Computed values

According to HSE06, NbZrTa₄ (P2/m) has a density of states within about 0.4 eV of the Fermi level of 1.143 states/eV per atom and an energy of mixing from Ta2Nb and Ta2Zr in the I4/mmm structure of 41.10 meV/atom.
At the AM05 level, a substitutional arsenic impurity at the germanium site (AsGe) in ZrYGe (I4/mmm) (1-in-10 replacement) shows a density of states within about 0.4 eV of the Fermi level of 1.023 states/eV per atom.
At the PBEsol level, a substitutional scandium impurity at the zirconium site (ScZr) (site 2 of 3) in ordered Hf₀.₅Zr₀.₅C (P3m1) (1-in-9 replacement) shows a density of states within about 0.4 eV of the Fermi level of 0.166 states/eV per atom.
According to r2SCAN+D3(BJ)-ATM, a neutral Au vacancy (next to 9 Au and 3 In) in Au2Ag2In (R3m) (35-atom cell) has a density of states within about 0.4 eV of the Fermi level of 0.311 states/eV per atom.
According to r2SCAN, InPd₂CoSb (P6̄m2) has a density of states within about 0.4 eV of the Fermi level of 0.657 states/eV per atom and a spin polarisation near the Fermi level of -28.15 %.
According to LDA, Sc5NO5 (C2/m) has a density of states within about 0.4 eV of the Fermi level of 0.241 states/eV per atom.
At the SOGGA11 level, a neutral gallium vacancy (VGa) (site 2 of 3) in Ga₃Ba₄Ge (Pmm2) (supercell of 32 atoms) shows a density of states within about 0.4 eV of the Fermi level of 0.825 states/eV per atom.
According to PBEsol, a substitutional cadmium impurity at the indium site (CdIn) in In₃AuRh₂Y₃ (P6̄2m) (Cd doping level: 16.7%) has a density of states within about 0.4 eV of the Fermi level of 0.600 states/eV per atom.
At the HSE06 level, a substitutional gold impurity at the magnesium site (AuMg) in InMg₂SrGe (I4mm) (1-in-10 replacement) shows a density of states within about 0.4 eV of the Fermi level of 0.214 states/eV per atom.
At the optB86b-vdW level, Sr4Mg4GaSiSn2 (Pm) shows a density of states within about 0.4 eV of the Fermi level of 0.303 states/eV per atom.
According to r2SCAN+SOC, a substitutional silver impurity at the iridium site (AgIr) (site 3 of 3) in Ir₃Ru₃W₂ (Pm) (1-in-12 replacement) has a density of states within about 0.4 eV of the Fermi level of 0.504 states/eV per atom.
According to LDA, Cu₆SiO₈ (F4̄3m) has a density of states within about 0.4 eV of the Fermi level of 0.834 states/eV per atom and a largest spin moment on one atom of 0.000 μB.
According to LDA, neutral antisite magnesium on the zirconium sublattice (MgZr) in Pd₃Zr₃Mg₂ (P6₃/mcm) (supercell of 32 atoms) has a density of states within about 0.4 eV of the Fermi level of 0.781 states/eV per atom.
At the PBEsol level, a neutral nitrogen interstitial defect (Nᵢ) in ordered Ag₃In₀.₂₅Al₀.₇₅ (P4/mmm) (supercell of 32 atoms) shows a density of states within about 0.4 eV of the Fermi level of 0.294 states/eV per atom.
At the r2SCAN level, RuCoFeCr (I4̄m2) (1/1 superlattice) (remark: doubtful) shows a density of states within about 0.4 eV of the Fermi level of 0.912 states/eV per atom, a spin polarisation near the Fermi level of -45.38 % and a largest spin moment on one atom of 2.986 μB.
At the PBEsol level, Os₂GdSi₂ (I4/mmm) shows a density of states within about 0.4 eV of the Fermi level of 0.601 states/eV per atom, a spin polarisation near the Fermi level of -8.08 % and a largest spin moment on one atom of 7.006 μB.
According to HSE06, Ni₂CoRuSi₈ (R3̄m) (at 3 GPa) has a density of states within about 0.4 eV of the Fermi level of 0.203 states/eV per atom.
At the LDA level, C substituting for H (9-fold site) in PuH3 (P63/mmc) (16.7% C) (remark: not the ground state) shows a density of states within about 0.4 eV of the Fermi level of 1.203 states/eV per atom, a spin polarisation near the Fermi level of 89.17 %, a net spin moment of the cell of 8.84 μB and a largest spin moment on one atom of 3.572 μB.
At the MS0 level, InY₄Se₂S (I4/mmm) shows a density of states within about 0.4 eV of the Fermi level of 0.271 states/eV per atom and an energy of mixing from Y4InSe3 and Y4InS3 in the I4/mmm structure of 2.670 meV/atom.
At the PBEsol level, D022 Al₃Ti (I4/mmm) shows a density of states within about 0.4 eV of the Fermi level of 0.457 states/eV per atom.
At the r2SCAN level, AuNb₃ (Pm3̄n) shows a density of states within about 0.4 eV of the Fermi level of 1.138 states/eV per atom, a shear modulus (Hill average) of 66.10 GPa, a Young's modulus (Hill average) of 178.1 GPa, an elastic constant C11 of 355.4 GPa, an elastic constant C12 of 113.6 GPa and an elastic constant C44 of 43.07 GPa.
At the r2SCAN level, Mn substituting for Hf (site 2 of 2) in Hf3TaRu4 (P4/mmm) (1 in 12) shows a density of states within about 0.4 eV of the Fermi level of 0.407 states/eV per atom, a spin polarisation near the Fermi level of 10.78 %, a net spin moment of the cell of 5.375 μB and a largest spin moment on one atom of 4.199 μB.
At the HSE12s level, IrMnCaGe₂ (I4̄m2) shows a density of states within about 0.4 eV of the Fermi level of 0.325 states/eV per atom, a spin polarisation near the Fermi level of 22.02 % and a largest spin moment on one atom of 4.297 μB.
At the optB88-vdW level, ZrNi (P2₁/m) shows a density of states within about 0.4 eV of the Fermi level of 0.800 states/eV per atom.
At the SOGGA level, a neutral molybdenum vacancy (VMo) (site 1 of 2) in Mo₂WNbC₂ (P2₁) (supercell of 24 atoms) shows a density of states within about 0.4 eV of the Fermi level of 0.486 states/eV per atom.
According to optB88-vdW, a substitutional lithium impurity at the gallium site (LiGa) in Ga₂Ti₆As (P6̄2m) (Li doping level: 16.7%) has a density of states within about 0.4 eV of the Fermi level of 1.030 states/eV per atom.
According to BEEF-vdW, Pb₃Ga₂La₄Ge₃ (C2) has a density of states within about 0.4 eV of the Fermi level of 0.541 states/eV per atom.
According to r2SCAN+D3(BJ), a substitutional arsenic impurity at the tin site (AsSn) in SnNbTi₂ (Fm3̄m) (1-in-8 replacement) has a density of states within about 0.4 eV of the Fermi level of 0.672 states/eV per atom.
According to PBEsol, RuN2 (Pnnm) has a density of states within about 0.4 eV of the Fermi level of 0.481 states/eV per atom, a shear modulus (Hill average) of 186.9 GPa, a Young's modulus (Hill average) of 472.2 GPa, a Poisson's ratio (Hill average) of 0.263, a longitudinal speed of sound in a polycrystal of 8.460 km/s and a transverse speed of sound in a polycrystal of 4.795 km/s.
According to PBEsol, Fe substituting for Co in CoNi2Ga3 (P4/mmm) (1 in 4) has a density of states within about 0.4 eV of the Fermi level of 0.522 states/eV per atom.
At the PBEsol level, a substitutional gold impurity at the magnesium site (AuMg) in Zn₂IrMg (I4̄m2) (1-in-9 replacement) shows a density of states within about 0.4 eV of the Fermi level of 0.376 states/eV per atom.
According to r2SCAN+SOC, a neutral titanium vacancy (VTi) in Pd₆MoTi (Pmm2) (supercell of 32 atoms) has a density of states within about 0.4 eV of the Fermi level of 0.679 states/eV per atom.